Calculated properties

DFT (r2SCAN) run on BaCu2S3SeTi (#1) finished: cell volume per atom = 23.5 Å³ per atom
DFT (r2SCAN) run on AlCoFe2 (#99) finished: cell volume per atom = 11.8 Å³ per atom
r2SCAN+rVV10 run on Be4VS5 (P3m1) finished: cell volume per atom = 14.8 Å³ per atom
TPSS run on PdAu (R-3m) finished: cell volume per atom = 16.1 Å³ per atom
DFT (r2SCAN) run on Cu2GaNi2 (#12) finished: cell volume per atom = 11.4 Å³ per atom
DFT (r2SCAN) run on Cu2GeLa2Si (#187) finished: cell volume per atom = 21.8 Å³ per atom
DFT (PBEsol) run on Ni3Pt4W2 (#12) finished: cell volume per atom = 13.5 Å³ per atom
PET-OMat-S (machine-learned potential) run on C5HfSi4 (#8) finished: cell volume per atom = 11.7 Å³ per atom